First-principles data

C9H3BrOS2 [P-1] / r2SCAN+rVV10 shifted to the HSE06 gap / refractive index at long wavelengths: 2.04 / electronic permittivity: 4.14 / refractive index at 589 nm: 2.17 / birefringence at long wavelengths: 0.356 / birefringence at 589 nm: 0.458 / Abbe number: 8.1
Cd2Cl6Sr [P-31m] / r2SCAN+rVV10 shifted to the HSE06 gap / refractive index at long wavelengths: 1.76 / electronic permittivity: 3.10 / refractive index at 589 nm: 1.79 / birefringence at long wavelengths: 0.012 / birefringence at 589 nm: 0.013 / Abbe number: 40
F6KNaOs [P312] / r2SCAN shifted to the HSE06 gap / refractive index at long wavelengths: 1.45 / electronic permittivity: 2.11 / refractive index at 589 nm: 1.47 / birefringence at long wavelengths: 0.019 / birefringence at 589 nm: 0.028 / onset of direct absorption at 1 per μm: 2.35 eV
Cl6KPb2Tl [R3] / r2SCAN shifted to the HSE06 gap with spin–orbit coupling / refractive index at long wavelengths: 1.98 / electronic permittivity: 3.92 / refractive index at 589 nm: 2.07 / birefringence at long wavelengths: 0.047 / birefringence at 589 nm: 0.056 / Abbe number: 13
Cs2F6MnNa [I4/mmm] / r2SCAN+U shifted to the HSE06 gap / refractive index at long wavelengths: 1.53 / electronic permittivity: 2.34 / refractive index at 589 nm: 1.54 / birefringence at long wavelengths: 0.048 / birefringence at 589 nm: 0.051 / Abbe number: 63
NaO6Si2Tb [P-1] / r2SCAN shifted to the HSE06 gap / refractive index at long wavelengths: 1.59 / electronic permittivity: 2.52 / refractive index at 589 nm: 1.60 / birefringence at long wavelengths: 0.012 / birefringence at 589 nm: 0.013 / Abbe number: 66
SrCu(TeO3)2 [C2/c] / r2SCAN shifted to the HSE06 gap / refractive index at long wavelengths: 1.89 / electronic permittivity: 3.58 / refractive index at 589 nm: 1.93 / birefringence at long wavelengths: 0.141 / birefringence at 589 nm: 0.163 / Abbe number: 29
BaO8P2Pt [C2/m] / r2SCAN shifted to the HSE06 gap / refractive index at long wavelengths: 1.85 / electronic permittivity: 3.43 / refractive index at 589 nm: 1.89 / birefringence at long wavelengths: 0.072 / birefringence at 589 nm: 0.081 / Abbe number: 29